PBEsol gives CaTe<sub>3</sub> [#123] a total spin moment of 0.00 μB/formula unit.

r2SCAN predicts that MnPtNi<sub>2</sub> [#119] (remark: other calculations of this phase find no net moment) has a total spin moment of 5.57 μB/formula unit.